{"formula": "Fe3Si2", "sg": "R-3m, rhombohedral", "xc": "DFT-r2SCAN", "cell volume V (hexagonal axes, 30 atoms) [Å³]": 381.3}
{"formula": "Al5GaAs6", "sg": "Pm, monoclinic", "xc": "PET-OMAD-S (machine-learned potential)", "unit-cell volume (Z = 1) [Å³]": 274.5, "volume per atom [Å³]": 22.88}
{"formula": "ZrYSb2", "sg": "C2/m, monoclinic", "xc": "DFT-HSE06", "unit cell volume (8 atoms) [Å³]": 213.9}
{"formula": "Nd2CuO4 (neodymium cuprate)", "sg": "I4/mmm, tetragonal", "xc": "DFT-PBEsol", "unit cell volume (Z = 2) [Å³]": 178.4, "volume per atom [Å³]": 12.74}
{"formula": "cuprite copper(I) oxide", "xc": "DFT-PBE", "volume of the unit cell [Å³]": 79.98, "number of formula units Z": 2}
{"formula": "CoFe7", "sg": "P-6m2, hexagonal", "xc": "SevenNet-l3i5 (machine-learned potential)", "unit cell volume [Å³]": 86.61, "number of atoms in the cell": 8, "volume per atom [Å³]": 10.83}
{"formula": "Fe4NaB4", "sg": "P42/n, tetragonal", "xc": "DFT-r2SCAN", "volume of the unit cell (Z = 2) [Å³]": 186.1, "volume per atom [Å³]": 10.34}
{"formula": "In4B2P5As", "sg": "Pm, monoclinic", "xc": "PET-OMAD-S (machine-learned potential)", "unit cell volume (Z = 1) [Å³]": 243.5, "volume per atom [Å³]": 20.29}
{"formula": "GaAlZn4Sr2Ge2", "sg": "Amm2, orthorhombic", "xc": "PET-OMat-S (machine-learned potential)", "volume of the unit cell [Å³]": 418.4, "number of formula units Z": 2, "volume per atom [Å³]": 20.92}
{"formula": "YLaLi6Sb4", "sg": "P2/m, monoclinic", "xc": "DFT-PBE", "unit cell volume [Å³]": 267.3, "number of atoms in the cell": 12}
{"formula": "NbSi", "sg": "Cmmm, orthorhombic", "xc": "DFT (LDA)", "conventional cell volume (4 atoms) [Å³]": 60.58}
{"formula": "Ti3SbH3", "sg": "Pm-3n, cubic", "xc": "DFT-r2SCAN", "volume of the unit cell (14 atoms) [Å³]": 153.2, "volume per atom [Å³]": 10.94}
{"formula": "VCrTlI6", "sg": "P312, trigonal", "xc": "DFT-PBEsol", "unit cell volume (9 atoms) [Å³]": 326.1}
{"formula": "GaLi3", "sg": "Fm-3m, cubic", "xc": "PET-OMat-S (machine-learned potential)", "conventional cell volume (16 atoms) [Å³]": 255.8}
{"formula": "In5N2P2As", "sg": "I-4m2, tetragonal", "xc": "DFT-PBEsol", "cell volume [Å³]": 429.1, "number of atoms in the cell": 20}
{"formula": "Pb3MgSe4", "sg": "R-3m", "xc": "GFN1-xTB (tight binding)", "unit-cell volume (hexagonal axes, 24 atoms) [Å³]": 587.7}